DFT-PBEsol predicts that delafossite ScCuO2 [R-3m] (uniaxially strained by -2.4% along [1-100]) has a lowest optical-branch frequency at the BZ center (negative for an imaginary mode) of 133.4 cm-1, a relative permittivity εr (electronic contribution, averaged over directions) of 6.175 and a directionally averaged long-wavelength refractive index of 2.485.